{"formula": "LuAuGe", "sg": "P63mc", "xc": "GGA-PBE", "unit-cell volume (Z = 2) [Å³]": 122.5}